{"compound": "Pd5AuBi2", "space_group": "No. 51", "method": "r2SCAN meta-GGA", "unscreened plasma energy of free electrons [eV]": 4.47, "least unscreened plasma energy over polarisations [eV]": 3.55, "plasmonic quality −ε1/ε2 at 633 nm": 0.12, "sunlight absorbed by an opaque piece [%]": 39, "daylight through a 10 nm film [%]": 24, "width of hyperbolic range [eV]": 0.00}
{"compound": "MnPSe3", "space_group": "R-3", "system": "(01-12) surface, ending in half a plane of Se over Mn, 2 Se and P, from the bulk band edges", "method": "r²SCAN+rVV10", "surface ionization energy [eV]": 5.4}
{"compound": "SnGe4C", "space_group": "No. 119", "system": "at 3 GPa", "method": "SOGGA", "volume [Å³/atom]": 19}
{"compound": "Ti2GaC MAX phase", "space_group": "P63/mmc", "system": "(11-20) surface, 4.6 Å film", "method": "r²SCAN+SOC", "density of states within about 0.2 eV of the Fermi level [states/eV per atom]": 0.677}
{"compound": "buergerite tourmaline NaFe3Al6Si6O21(BO3)3F", "method": "r²SCAN+U", "field gradient Vzz (B) [×10²¹ V/m²]": 2.89, "field gradient's asymmetry (B)": 0.06, "quadrupole coupling size (B) [MHz]": 2.83, "highest NQR line (B) [MHz]": 1.42, "field gradient Vzz (F) [×10²¹ V/m²]": -2.41, "field gradient's asymmetry (F)": 0.08}
{"compound": "Sr3CuSb2O9", "space_group": "No. 12", "method": "r²SCAN+U", "quadrupole coupling size (Sb) [MHz]": 69.9, "highest NQR line (Sb) [MHz]": 19.7}
{"compound": "VMnPd3", "space_group": "C2/c", "method": "r2SCAN meta-GGA", "volume [Å³/atom]": 15}
{"compound": "TaFeSi", "space_group": "No. 62", "method": "r2SCAN meta-GGA", "rms displacement along one axis at 0 K (Ta) [Å]": 0.028, "rms displacement along one axis at 0 K (Fe) [Å]": 0.039, "rms displacement along one axis at 0 K (Si) [Å]": 0.043}
{"compound": "Ca3Pd2Sn4", "space_group": "No. 12", "method": "r2SCAN meta-GGA", "unscreened plasma energy of free electrons [eV]": 3.22, "least unscreened plasma energy over polarisations [eV]": 2.26, "lowest plasmon [eV]": 12.25, "sunlight absorbed by an opaque piece [%]": 46, "daylight through a 10 nm film [%]": 30, "width of hyperbolic range [eV]": 0.00}
{"compound": "LaCuO3", "space_group": "R-3c", "system": "(10-14) surface", "method": "r²SCAN+U", "surface ionization energy [eV]": 6.0}
{"compound": "MnZrO3", "space_group": "No. 161", "method": "HSE06 with independent particles", "Abbe number on HSE06's bands": 32.1, "electronic permittivity by independent particles on HSE06's bands": 4.07, "absorption coefficient at 193 nm on HSE06's bands [per μm]": 26.33}
{"compound": "Ag2ZnSiSe4", "space_group": "No. 82", "system": "Al-on-Si substitution (Al_Si)", "method": "r²SCAN with HSE06 band edges", "transition level above valence band (0/-1) [eV]": 0.19, "transition level below conduction band (0/-1) [eV]": 1.78}
{"compound": "Pd(NO3)2", "space_group": "No. 14", "system": "at 300 K", "method": "r²SCAN+rVV10", "median speed (heat carriers along the best direction) [km/s]": 1.9}
{"compound": "CsDyCdTe3", "space_group": "No. 63", "method": "r²SCAN+rVV10", "lattice thermal conductivity in its best direction at 300 K by the Boltzmann equation in r2SCAN [W/(m K)]": 1.59}
{"compound": "CaSnV2O8", "space_group": "No. 12", "method": "r2SCAN meta-GGA", "electron density of states mass [m_e]": 5.6, "effective density of conduction states at 300 K [per cm³]": 3.3e+20, "distance to the next conduction band [eV]": 0.41, "hole mass [m_e]": 2.2, "hole density of states mass [m_e]": 2.6, "effective density of valence states at 300 K [per cm³]": 1e+20}
{"compound": "CoSi2 contact on Si (111), with interfacial O", "method": "r²SCAN with HSE06 band edges", "remark": "this method failed its lab check", "electron barrier [eV]": 0.46, "hole barrier [eV]": 0.66}